{"compound": "boron nitride (BN)", "space_group": "F-43m", "system": "(V_B + C_N) complex", "method": "PBE0", "remark": "C_N–v_B(+1) can rearrange into a lower defect; C_N–v_B can rearrange into a lower defect", "(1+/0) CTL above the VBM [eV]": 0.51}
{"compound": "monoclinic zirconia", "system": "(Hf_Zr + Al_Zr) complex", "method": "PBE0", "acceptor ionization energy (0/1−) [eV]": 1.29}